DFT results

Mo4CoGaSe8 in F-43m, no. 216 / PET-OMat-S (machine-learned potential) / cell volume: 1144 Å³ / number of formula units Z: 4
ordered Mg0.5Cd0.5Se0.5S0.5 in Cc, no. 9 / PBEsol / volume of the conventional unit cell: 404.2 Å³ / number of atoms in the cell: 16 / volume per atom: 25.26 Å³
Ti2Bi5S12 in C2/m, no. 12 / MACE-MPA-0 (machine-learned potential) / volume of the conventional unit cell (Z = 2): 933.5 Å³
FePdNi6 in P-6m2, no. 187 / EAM (force field) / conventional cell volume: 92.83 Å³ / number of atoms in the cell: 8
BiSbOS2 in Cmc2_1, no. 36 / MACE-MPA-0 (machine-learned potential) / cell volume V (Z = 4): 458.3 Å³ / volume per atom: 22.91 Å³
GeHf2N4 in Pm, no. 6 / PBE / cell volume V (Z = 2): 214.0 Å³
PrAgO3 in R-3c, no. 167 / SOGGA (remark: doubtful: the cells may be in different spin or electronic states, so their differences needn't come from the stated change) / unit cell volume (hexagonal axes, 30 atoms): 397.5 Å³ / volume per atom: 13.25 Å³
Mg5CdTeS2Se3 in Pmm2, no. 25 / vdW-DF2 / unit cell volume: 272.4 Å³ / number of formula units Z: 1
Al2MoW4 in R-3m, no. 166 / EAM (force field) / unit-cell volume (hexagonal axes): 346.3 Å³ / number of formula units Z: 3 / volume per atom: 16.49 Å³
Ca7LaCr7SiO32 in I222 / r2SCAN+U / unit cell volume (Z = 2): 1322 Å³
In4I2BrCl in Cm / WC / cell volume: 600.9 Å³ / number of formula units Z: 2 / volume per atom: 37.56 Å³
La4Ga6IF in R3m, no. 160 / r2SCAN+rVV10 / cell volume (hexagonal axes, Z = 3): 892.4 Å³
SrPtAl in P-62m, no. 189 / HSE12s / cell volume V (9 atoms): 196.8 Å³ / volume per atom: 21.86 Å³
Li4MgGa2SnO8 in P4_32_12, no. 96 / r²SCAN / unit-cell volume: 593.9 Å³ / number of formula units Z: 4 / volume per atom: 9.280 Å³
Rb2CuTaS4 in Fddd, no. 70 / PBEsol / unit-cell volume (64 atoms): 1756 Å³
Y2Sc2Tl2O in I4/mmm / HSE06 / conventional cell volume: 311.5 Å³ / number of atoms in the cell: 14
SrHfSe3 in P-1, no. 2 / HSE06 / cell volume V: 286.5 Å³ / number of formula units Z: 2 / volume per atom: 28.65 Å³
NbW in Cmmm, no. 65 / r2SCAN+D3(BJ) / unit cell volume: 66.10 Å³ / number of atoms in the cell: 4 / volume per atom: 16.52 Å³
Ca5Ag12CdTe12 in P-1, no. 2 / HSEsol / unit cell volume: 790.2 Å³ / number of formula units Z: 1 / volume per atom: 26.34 Å³
SrMgAuSi2 in I-4m2, no. 119 / AM05 / conventional cell volume (Z = 2): 200.4 Å³
ScSn in Cmcm / HSE06 / unit cell volume (Z = 4): 189.0 Å³
Al4SbAs3 in P-43m / PBE / unit cell volume: 201.0 Å³ / number of atoms in the cell: 8 / volume per atom: 25.12 Å³
ordered Mg0.4Hg0.2Zn0.4O in R3m, no. 160 / MACE-MPA-0 (machine-learned potential) / volume of the conventional unit cell (hexagonal axes, 30 atoms): 399.7 Å³
TiPdAl in P6_3/mmc, no. 194 / LDA / conventional cell volume (Z = 2): 87.31 Å³